perovskite CaRhO₃ (space group Pnma) (double counting: following, kelvin: 600) was studied in PBEsol+DMFT at 600 K, paramagnetic, where its paramagnet's gap by DMFT equals 0.0 eV, its mass enhancement by DMFT equals 1.6, its electronic heat capacity coefficient γ by DMFT, per formula unit equals 28.3 mJ/(mol K²), its paramagnet's largest lasting local moment along one axis by DMFT equals 0.5 μB and its largest instantaneous local moment along one axis by DMFT equals 1.41 μB.
perovskite MnVO3 (space group Pnma) (double counting: following, kelvin: 600) was studied in PBEsol+DMFT at 600 K, paramagnetic, where its paramagnet's gap by DMFT equals 0.0 eV and its paramagnet's largest lasting local moment along one axis by DMFT equals 4.8 μB.
Ti4CoC3 (space group P63/mmc) (double counting: fixed, kelvin: 600) was studied in PBEsol+DMFT at 600 K with a fixed double counting, paramagnetic, where its paramagnet's gap by DMFT equals 0.0 eV, its mass enhancement by DMFT equals 1.5, its electronic heat capacity coefficient γ by DMFT, per formula unit equals 9.8 mJ/(mol K²), its paramagnet's largest lasting local moment along one axis by DMFT equals 0.3 μB and its largest instantaneous local moment along one axis by DMFT equals 1.53 μB.
Within PBEsol+DMFT at 600 K with a fixed double counting, paramagnetic, NiV₂S₄ (space group Fd3̄m) (double counting: fixed, kelvin: 600) is found to have a paramagnet's gap by DMFT of 0.0 eV, a mass enhancement by DMFT of 2.1, an electronic heat capacity coefficient γ by DMFT, per formula unit of 32.6 mJ/(mol K²), a paramagnet's largest lasting local moment along one axis by DMFT of 1.0 μB and a largest instantaneous local moment along one axis by DMFT of 2.07 μB.
Within PBEsol+DMFT at 600 K with a fixed double counting, paramagnetic, Co₃Ni₂Rh (space group P6̄2m) (double counting: fixed, kelvin: 600) is found to have a paramagnet's gap by DMFT of 0.0 eV, a mass enhancement by DMFT of 2.2, an electronic heat capacity coefficient γ by DMFT, per formula unit of 110.4 mJ/(mol K²), a paramagnet's largest lasting local moment along one axis by DMFT of 1.0 μB and a largest instantaneous local moment along one axis by DMFT of 1.68 μB.
Within PBEsol+DMFT at 600 K with a fixed double counting, paramagnetic, Mo₂FeB (space group Cmcm) (double counting: fixed, kelvin: 600) is found to have a paramagnet's gap by DMFT of 0.0 eV, a mass enhancement by DMFT of 2.9, an electronic heat capacity coefficient γ by DMFT, per formula unit of 31.6 mJ/(mol K²), a paramagnet's largest lasting local moment along one axis by DMFT of 1.5 μB and a largest instantaneous local moment along one axis by DMFT of 2.22 μB.
ScMn₂FeIr₄ (space group Cmmm) (double counting: fixed, kelvin: 600) was studied in PBEsol+DMFT at 600 K with a fixed double counting, paramagnetic, where its paramagnet's gap by DMFT equals 0.0 eV, its paramagnet's largest lasting local moment along one axis by DMFT equals 3.7 μB and its largest instantaneous local moment along one axis by DMFT equals 3.81 μB.
Within PBEsol+DMFT at 600 K with a fixed double counting, paramagnetic, WCoB (space group Pnma) (double counting: fixed, kelvin: 600) is found to have a paramagnet's gap by DMFT of 0.0 eV, a mass enhancement by DMFT of 1.2, an electronic heat capacity coefficient γ by DMFT, per formula unit of 1.8 mJ/(mol K²), a paramagnet's largest lasting local moment along one axis by DMFT of 0.1 μB and a largest instantaneous local moment along one axis by DMFT of 1.44 μB.
SrNi₅ (space group P6/mmm) (double counting: fixed, kelvin: 600) was studied in PBEsol+DMFT at 600 K with a fixed double counting, paramagnetic, where its paramagnet's gap by DMFT equals 0.0 eV, its mass enhancement by DMFT equals 1.9, its electronic heat capacity coefficient γ by DMFT, per formula unit equals 46.4 mJ/(mol K²), its paramagnet's largest lasting local moment along one axis by DMFT equals 0.3 μB and its largest instantaneous local moment along one axis by DMFT equals 1.01 μB.
Within PBEsol+DMFT at 600 K with a fixed double counting, paramagnetic, Lu2Co11Zn6 (space group R-3m) (double counting: fixed, kelvin: 600) is found to have a paramagnet's gap by DMFT of 0.0 eV, a mass enhancement by DMFT of 2.0, an electronic heat capacity coefficient γ by DMFT, per formula unit of 206.6 mJ/(mol K²), a paramagnet's largest lasting local moment along one axis by DMFT of 0.7 μB and a largest instantaneous local moment along one axis by DMFT of 1.54 μB.
Within PBEsol+DMFT at 600 K with a fixed double counting, paramagnetic, WMn₂Co₄Ge (space group P4/mmm) (double counting: fixed, kelvin: 600) is found to have a paramagnet's gap by DMFT of 0.0 eV, a paramagnet's largest lasting local moment along one axis by DMFT of 3.5 μB and a largest instantaneous local moment along one axis by DMFT of 3.65 μB.
RaMo₃Sb₃ (space group P6₃/m) (double counting: fixed, kelvin: 600) was studied in PBEsol+DMFT at 600 K with a fixed double counting, paramagnetic, where its paramagnet's gap by DMFT equals 0.0 eV, its mass enhancement by DMFT equals 1.1, its electronic heat capacity coefficient γ by DMFT, per formula unit equals 13.3 mJ/(mol K²), its paramagnet's largest lasting local moment along one axis by DMFT equals 0.1 μB and its largest instantaneous local moment along one axis by DMFT equals 1.77 μB.
Within PBEsol+DMFT at 600 K, paramagnetic, O1-CoO₂ (double counting: following, kelvin: 600) is found to have a paramagnet's gap by DMFT of 0.0 eV, a mass enhancement by DMFT of 1.9, an electronic heat capacity coefficient γ by DMFT, per formula unit of 19.0 mJ/(mol K²), a paramagnet's largest lasting local moment along one axis by DMFT of 0.6 μB and a largest instantaneous local moment along one axis by DMFT of 1.56 μB.
MnAgAu (space group Pnma) (double counting: fixed, kelvin: 600) was studied in PBEsol+DMFT at 600 K with a fixed double counting, paramagnetic, where its paramagnet's gap by DMFT equals 0.0 eV, its paramagnet's largest lasting local moment along one axis by DMFT equals 3.9 μB and its largest instantaneous local moment along one axis by DMFT equals 3.99 μB.
rutile PdO₂ (double counting: following, kelvin: 600) was studied in PBEsol+DMFT at 600 K, paramagnetic, where its paramagnet's gap by DMFT equals 0.7 eV, its paramagnet's largest lasting local moment along one axis by DMFT equals 0.0 μB and its largest instantaneous local moment along one axis by DMFT equals 1.12 μB.
Experimentally, La2NiO4 (K2NiF4 type, I4/mmm) has a band gap of 4.0 eV. Within PBEsol+DMFT at 600 K, paramagnetic, La₂NiO₄ (space group I4/mmm) (double counting: following, kelvin: 600) is found to have a paramagnet's gap by DMFT of 0.9 eV, a paramagnet's largest lasting local moment along one axis by DMFT of 1.8 μB and a largest instantaneous local moment along one axis by DMFT of 1.89 μB.
Ti₃Fe₄Pd₂Ga₃ (space group P3̄m1) (double counting: fixed, kelvin: 600) was studied in PBEsol+DMFT at 600 K with a fixed double counting, paramagnetic, where its paramagnet's gap by DMFT equals 0.0 eV, its mass enhancement by DMFT equals 1.7, its electronic heat capacity coefficient γ by DMFT, per formula unit equals 35.3 mJ/(mol K²), its paramagnet's largest lasting local moment along one axis by DMFT equals 0.6 μB and its largest instantaneous local moment along one axis by DMFT equals 1.84 μB.
NaMnF4 (space group C2/m) (double counting: following, kelvin: 600) was studied in PBEsol+DMFT at 600 K, paramagnetic, where its paramagnet's gap by DMFT equals 3.3 eV, its paramagnet's largest lasting local moment along one axis by DMFT equals 3.9 μB and its largest instantaneous local moment along one axis by DMFT equals 3.98 μB.
Within PBEsol+DMFT at 600 K with a fixed double counting, paramagnetic, NiZr3S6 (space group R-3) (double counting: fixed, kelvin: 600) is found to have a paramagnet's gap by DMFT of 0.0 eV, a mass enhancement by DMFT of 1.9, an electronic heat capacity coefficient γ by DMFT, per formula unit of 11.9 mJ/(mol K²), a paramagnet's largest lasting local moment along one axis by DMFT of 0.5 μB and a largest instantaneous local moment along one axis by DMFT of 1.07 μB.
VCrAs₂ (space group Pmn2₁) (double counting: fixed, kelvin: 600) was studied in PBEsol+DMFT at 600 K with a fixed double counting, paramagnetic, where its paramagnet's gap by DMFT equals 0.0 eV, its mass enhancement by DMFT equals 1.6, its electronic heat capacity coefficient γ by DMFT, per formula unit equals 12.0 mJ/(mol K²), its paramagnet's largest lasting local moment along one axis by DMFT equals 0.7 μB and its largest instantaneous local moment along one axis by DMFT equals 2.14 μB.
Ni₉Sn (space group Cmmm) (double counting: fixed, kelvin: 600) was studied in PBEsol+DMFT at 600 K with a fixed double counting, paramagnetic, where its paramagnet's gap by DMFT equals 0.0 eV, its mass enhancement by DMFT equals 2.1, its electronic heat capacity coefficient γ by DMFT, per formula unit equals 122.9 mJ/(mol K²), its paramagnet's largest lasting local moment along one axis by DMFT equals 0.3 μB and its largest instantaneous local moment along one axis by DMFT equals 1.04 μB.
Within PBEsol+DMFT at 600 K with a fixed double counting, paramagnetic, Heusler Ru₂FeSn (double counting: fixed, kelvin: 600) is found to have a paramagnet's gap by DMFT of 0.0 eV, a paramagnet's largest lasting local moment along one axis by DMFT of 2.8 μB and a largest instantaneous local moment along one axis by DMFT of 2.99 μB.
Within PBEsol+DMFT at 600 K with U = 3.7 eV and J = 0.76 eV, paramagnetic, MoCl₃ (space group P6₃/mcm) (u: 3.7, j: 0.76, double counting: following, kelvin: 600) is found to have a paramagnet's gap by DMFT of 1.0 eV, a paramagnet's largest lasting local moment along one axis by DMFT of 2.8 μB and a largest instantaneous local moment along one axis by DMFT of 3.01 μB.
Within PBEsol+DMFT at 600 K with a fixed double counting, paramagnetic, MgNi₃ (space group Pm3̄m) (double counting: fixed, kelvin: 600) is found to have a paramagnet's gap by DMFT of 0.0 eV, a mass enhancement by DMFT of 1.8, an electronic heat capacity coefficient γ by DMFT, per formula unit of 34.7 mJ/(mol K²), a paramagnet's largest lasting local moment along one axis by DMFT of 0.2 μB and a largest instantaneous local moment along one axis by DMFT of 0.97 μB.